M06-SX run on cubic Ba2CrO6U (Fm-3m, no. 225) (remark: doubtful; other calculations of this phase find no net moment) finished: total magnetic moment = 2.0 μB per formula unit
DFT (r2SCAN) run on hexagonal Cr3Cu2S5 (P6/mmm, no. 191) finished: magnetic moment = 0.00 μB per formula unit
PBE0 run on triclinic O28Si7TcY8 (P1, no. 1) (remark: the magnetic order is undecided) finished: total spin moment per formula unit = 1.00 μB
DFT (r2SCAN) run on NdInTe3 (Cmcm) (remark: 4f moments left out) finished: magnetic moment per formula unit = 0.00 μB
DFT (r2SCAN) run on monoclinic Lu3O6Rb2Tl (C2/m, no. 12) finished: total magnetic moment = 0.00 μB/formula unit
DFT (r2SCAN) run on orthorhombic Ca5Lu3Ni4 (Pmm2, no. 25) finished: total spin moment = 0.00 μB per formula unit
r2SCAN+D4 run on monoclinic C3ClSe (P2/c, no. 13) finished: total magnetic moment per formula unit = 0.00 μB
BEEF-vdW run on RuInI6 (C2) finished: total magnetic moment = 1.00 μB per formula unit
DFT (r2SCAN) run on monoclinic CdHfMgPd2 (C2/m, no. 12) finished: magnetic moment per formula unit = 0.00 μB
DFT (r2SCAN) run on Ti3NbGe2C2 (P3m1) finished: magnetic moment = 0.00 μB/formula unit
DFT (r2SCAN) run on rhombohedral GaO6Sc3 (R-3, no. 148) finished: magnetic moment = 0.00 μB per formula unit
r2SCAN+rVV10 run on orthorhombic Ag3ScTe5Zr (Pnma, no. 62) finished: magnetic moment = 0.00 μB/formula unit
DFT (r2SCAN) run on tetragonal Al4C4Th (P4/n, no. 85) finished: total magnetic moment = 0.00 μB per formula unit
DFT (PBEsol) run on hexagonal CdGe2Mn3 (P6/mmm, no. 191) (remark: another spin order may be lower) finished: net moment per formula unit = 6.87 μB
DFT (r2SCAN) run on MgPt7 (Fm-3m) finished: total magnetic moment = 0.00 μB per formula unit
DFT (r2SCAN) run on tetragonal Ag3Li (I4/mmm, no. 139) finished: net moment = 0.00 μB/formula unit
DFT (r2SCAN) run on hexagonal Mn2O9S3 (P63/m, no. 176) (remark: another spin order may be lower) finished: magnetic moment = 7.99 μB/formula unit
DFT (r2SCAN) run on CeMnO3 (Pnma) finished: net moment per formula unit = 5.0 μB
r2SCAN+U run on Sr3V2O6 (P-1) finished: total spin moment = 0.00 μB/formula unit
MS-PBEl run on ScCuF6 (R-3m) (remark: another spin order may be lower) finished: magnetic moment = 2.0 μB per formula unit
DFT (r2SCAN) run on orthorhombic CuNaS2TeTh (Cmcm, no. 63) finished: total magnetic moment = 0.00 μB/formula unit
r2SCAN+rVV10 run on tetragonal CsF4Rh (P4/mbm, no. 127) finished: total magnetic moment = 0.00 μB/formula unit
DFT (r2SCAN) run on paraelectric LiNbO3 (R-3c) finished: net moment per formula unit = 0.00 μB
DFT (r2SCAN) run on tetragonal NaO9ReV2 (P4/n, no. 85) finished: net moment = 0.00 μB/formula unit